DFT results

According to r2SCAN meta-GGA, LaPtNiAl [#160] has a unit cell volume (hexagonal axes, Z = 3) of 238.2 Å³.
According to HISS, ScMn₂Ge₄ [#139] has a unit cell volume (14 atoms) of 247.6 Å³.
At the PET-OMAD-S (machine-learned potential) level, Mo₆PtSi [#200] shows a unit cell volume (Z = 1) of 118.4 Å³.
At the r2SCAN meta-GGA level, Cu₆AuSn [#187] shows a unit cell volume of 107.8 Å³ and a number of formula units Z of 1.
At the r2SCAN meta-GGA level, Au12InSb3 [Fmm2] shows a unit cell volume of 1230 Å³ and a number of formula units Z of 4.
At the PET-OMAD-S (machine-learned potential) level, Ti₂AlC [#166] shows a unit cell volume (hexagonal axes) of 163.9 Å³ and a number of formula units Z of 3.
At the r²SCAN+rVV10 level, Janus SnSSe [P3m1] shows a unit cell volume of 74.03 Å³ and a number of atoms in the cell of 3.
At the r²SCAN+rVV10 level, Bi2MnSnS6 [P42/nnm] shows a unit cell volume of 514.8 Å³ and a number of atoms in the cell of 20.
According to PET-MAD-S 1.6 (machine-learned potential), WMoO₆ [#123] has a unit cell volume of 109.2 Å³ and a number of formula units Z of 1.
At the HSE06 hybrid DFT level, normal spinel dimagnesium titanate [#227] shows a unit cell volume of 586.3 Å³ and a number of formula units Z of 8.
According to optB88-vdW, Sn2S2TeSe [P3m1] has a unit cell volume of 324.9 Å³, a number of formula units Z of 2 and a volume per atom of 27.08 Å³.
According to BEEF-vdW, Mg₃Y₃PtCuAl [#174] has a unit cell volume of 201.3 Å³, a number of atoms in the cell of 9 and a volume per atom of 22.37 Å³.
At the rSCAN level, Cu3Au-type Pt₃Cd shows a unit cell volume of 64.38 Å³ and a number of atoms in the cell of 4.
According to DFT (PBE), beryllium tetraboride [#58] has a unit cell volume of 69.30 Å³, a number of formula units Z of 2 and a volume per atom of 6.930 Å³.
At the DFT-LDA level, Ge₃Si [#44] shows a unit cell volume of 348.9 Å³ and a number of atoms in the cell of 16.
According to optPBE-vdW, MgIr4Zn2Ga [P4/mmm] has a unit cell volume (Z = 1) of 115.4 Å³.
At the DFT (PBEsol) level, Pt₂Ni₂GeSi₃ [#6] shows a unit cell volume of 109.2 Å³, a number of formula units Z of 1 and a volume per atom of 13.64 Å³.
According to MACE-MPA-0 (machine-learned potential), AgAuCu₄Ga₂Te₈ [#44] has a unit cell volume (Z = 2) of 916.0 Å³.
At the r²SCAN+rVV10 level, IrSb₃Se₃S₅ [#8] shows a unit cell volume of 561.3 Å³ and a number of atoms in the cell of 24.
At the r2SCAN meta-GGA level, DyGa₃ [#221] shows a unit cell volume of 75.72 Å³ and a number of atoms in the cell of 4.
According to r²SCAN+rVV10, SrMg₅Sb₄ [#164] has a unit cell volume (10 atoms) of 279.5 Å³ and a volume per atom of 27.95 Å³.
According to r2SCAN meta-GGA, ScZrSnC [#186] has a unit cell volume of 145.0 Å³, a number of formula units Z of 2 and a volume per atom of 18.13 Å³.
At the mBEEF level, LiIr₂AuO₆ [#146] shows a unit cell volume (hexagonal axes) of 320.7 Å³ and a number of formula units Z of 3.
At the r2SCAN meta-GGA level, NiCo₂Te₄ [#227] shows a unit cell volume (56 atoms) of 1173 Å³.